PBEsol run on MoRu3 intermetallic (P63/mmc, hexagonal) finished: unit-cell volume = 110.2 Å³, number of formula units Z = 2
r²SCAN run on CGe2Mo2 (P63/mmc, hexagonal) finished: unit-cell volume (Z = 2) = 146.9 Å³
B3LYP run on calcite-type CMnO3 finished: unit-cell volume (hexagonal axes) = 317.7 Å³, number of formula units Z = 6
SevenNet-0 (machine-learned potential) run on MgZn3Se2Te2 (P3m1) finished: unit-cell volume = 221.4 Å³, number of atoms in the cell = 8, volume per atom = 27.68 Å³